With r²SCAN, we obtain for YAgMgF6 (P42nm) (remark: signs depend on the cell's orientation) a r51^ion of 0.71 pm/V, a r33^ion of -0.80 pm/V and a r13^ion of 0.59 pm/V.

Calculations on ZrNiAl (P-62m, No. 189) with r²SCAN yield a Δa/a (%) per 1% ΔV/V of 0.33 and a percent change in lattice parameter c per 1% change in volume of 0.34.

Calculations on ScF3 (scandium fluoride) (Pnna, No. 52) with r²SCAN yield a ΔEf of -4.17 eV atom⁻¹. As measured, ScF3 (Pm-3m) has a formation enthalpy of -1629.2 kJ/mol (298 K).

With r²SCAN, we obtain for ScAgAu4 (C2/m, No. 12) a worst-axis resistivity scaling figure of merit ρ0 × λ of 15.5 ×10⁻¹⁶ Ω m².